Computed values

F-43m AlSb(100) on I-42d ZnSnSb2(100), fit 3
functional: r2SCAN+rVV10 with dielectric-dependent hybrid r2SCAN band edges
remark: not checked against measurements
VBM of AlSb relative to ZnSnSb2: -0.65 eV
CBM of AlSb relative to ZnSnSb2: 0.70 eV

rock-salt NbC (Fm-3m), +2.25% shear strain between [110] and [001]
functional: MS2
strain energy: 3.003 meV per atom
tangential stress: 3.911 GPa

WRu3 (P-6m2)
functional: r²SCAN
rigidity modulus: 144 GPa
modulus of elasticity in tension: 377 GPa

Ag2Ta4O11 (R-3c)
functional: HSE
V/N: 12 Å³/atom

BaFe2(PO4)2 (P1), at 300 K
functional: r2SCAN+U
50% thermal conductivity accumulation frequency: 62 cm-1
90% thermal conductivity accumulation frequency: 253 cm-1

Ir2GaAl3 (Pmc21)
functional: r²SCAN
remark: metallic, and in good metals electrons carry most of the heat
B/G ratio: 2.01
longitudinal speed of sound: 5.34 km s⁻¹
transverse speed of sound: 2.92 km s⁻¹
average sound velocity: 3.25 km s⁻¹
Debye temperature TD: 395 K
minimum lattice thermal conductivity κ_min: 1.0 W/m-K

VTe2 (vanadium ditelluride) (P63mc)
functional: rev-vdW-DF2
unit-cell parameter a: 3.583 Å
cell length c: 13.57 Å
density: 6.740 g/cm³
avg. NN distance rNN: 2.695 Å
shortest Te–X distance (X in the first shell): 2.694 Å
longest Te–neighbour distance in the first coordination sphere: 2.697 Å

Li2TeO4 (lithium tellurate) (P4122)
functional: r²SCAN
√⟨u²⟩ per Cartesian component for Li at 0 K: 0.086 Å
√⟨u²⟩ per Cartesian component for Te at 0 K: 0.030 Å
√⟨u²⟩ per Cartesian component for O at 0 K: 0.056 Å

CaRh3 (C2/m)
functional: r²SCAN
PDOS(EF) of calcium 3d orbitals per eV per atom of Ca: 0.15
PDOS(EF) of rhodium 4d orbitals per eV per atom of Rh: 1.29

CrPt5 (P-62m)
functional: r²SCAN
magnitude of ms(Cr) with SOC: 3.14 Bohr magnetons

Hf22.2Ta9.5O68.3 glass
functional: r2SCAN+rVV10
remark: a learned potential made the glass
electronic dielectric constant: 4.36
static relative permittivity: 20.2

monoclinic zirconia (P21/c), pair made of a La-for-Zr substitution and a Hf-for-Zr substitution (LaZr–HfZr)
functional: HSE
(0/-1) acceptor level above the valence band: 0.76 eV
(0/-1) acceptor level below the conduction band: 4.44 eV

RbLiHfS3 (Cmcm), 300 K
functional: r²SCAN
median vg (heat carriers, lowest-κ direction): 1.6 km s⁻¹
τ_median of heat carriers along the axis of smallest κ: 24 ps

BaCu2P4 (Fddd), holes
functional: HSE06+SOC
(PF/τ)_max (300 K): 5.4 ×10¹⁰ W/(m K² s)
(PF/τ)_max (600 K): 14 ×10¹⁰ W/(m K² s)
(PF/τ)_max (900 K): 23 ×10¹⁰ W/(m K² s)

Y7Rh6Sn23 (P-3m1)
functional: r²SCAN
average Bader charge of Y: 1.60 e
average Bader charge of Rh: -1.13 e
average Bader charge of Sn: -0.19 e

ScIn2N3 (Cm)
functional: r²SCAN
ΔEf: -0.7 eV atom⁻¹

Pb3Se2S (Cmcm)
functional: GGA-PBEsol
bulk modulus K: 53 GPa

Pr3Si2O7Cl3 (P21)
functional: r²SCAN
remark: signs depend on the cell's orientation
piezo coefficient d34: -7.3 pC/N
piezo coefficient d36: -3.1 pC/N

C14H9Cl2NO5 (P-1)
functional: r2SCAN+rVV10 shifted to the HSE06 gap
direct absorption onset at α = 1 μm⁻¹: 3.37 eV
theoretical absorption onset relative to the band gap: 0.02 eV
direct absorption onset at α = 10 μm⁻¹: 3.42 eV
α at 589 nm (direct transitions only): 0.00 per μm
limiting efficiency of a 0.5-micrometre-thick solar cell based on the direct absorption spectrum: 1.8 %

TiSeS (R3m)
functional: r2SCAN+rVV10
color coordinate L*: 67
CIELAB a* (+ red, − green): 12
yellowness (b*): 15
C*: 19

CuTa2O6 (P42/mnm)
functional: r²SCAN
average Bader charge of Cu: 1.32 e
average Bader charge of Ta: 3.05 e
average Bader charge of O: -1.24 e

CsKSe (P4/nmm), in the CsTlSe lattice
functional: r²SCAN
hole conductivity effective mass (directional harmonic mean): 1.620 m0
median optical transition energy: 5.856 eV

Ag2HgZnF6 (P21/c)
functional: r²SCAN
average Bader charge of Ag: 0.80 e
average Bader charge of Hg: 1.31 e
average Bader charge of Zn: 1.52 e
average Bader charge of F: -0.74 e

RbOsNbO6 (Cm)
functional: r²SCAN
net spin moment: 0.0 μB per atom

HgNp2Br8 (C2/m)
functional: r2SCAN+rVV10
energy above the hull (EAH): 168 meV per atom
cohesive energy (E_coh): 3.44 eV atom⁻¹
density: 5.78 g/cm³
formation energy E_f calculated with spin–orbit coupling (SOC): -1.384 eV atom⁻¹

BClBrI (P21/m)
functional: r2SCAN+D3(BJ)
minimum optical phonon frequency ω_min at the Γ point (imaginary modes negative): 22.08 cm-1

Ir2NiGe4(001) (C2/m), t_film = 11.1 Å
functional: HSE
theoretical E_gap: 0.0 eV

NiRu6Al (P4/mmm)
functional: mBEEF
near-Fermi-level density of states (DOS, window half-width ≈ 0.2 eV): 1.195 states/eV per atom

Na3MoCl6 (sodium hexachloromolybdate(III)) (P-31c)
functional: r2SCAN+U+rVV10
remark: without LO-TO splitting
top zone-centre optical mode: 325 cm-1

CaMgB14 (Imma)
functional: r²SCAN
minimum B–B interatomic distance: 1.75 Å
nearest-neighbour bond length d(Mg–B): 2.17 Å
nearest-neighbour bond length d(Ca–B): 2.48 Å

MnTi2(PO4)3 (R-3c)
functional: r2SCAN+U
band gap pressure coefficient: -3.0 meV/GPa
theoretical ∂Eg/∂(ln V): 0.43 eV
theoretical dE_g^dir/d ln V: 0.45 eV
logarithmic volume derivative of the magnetic moment: 0.17
inverse volume compressibility: 140 GPa

double perovskite NiMnSc2O6
functional: r2SCAN+U
maximum phonon frequency: 724 cm-1
highest zone-center longitudinal optical phonon frequency: 724 cm-1
average phonon frequency ⟨ω⟩: 382 cm-1
Debye temp. (from avg. phonon frequency): 733 K
largest phonon band gap: 0 cm-1
zero-point energy: 71.0 meV per atom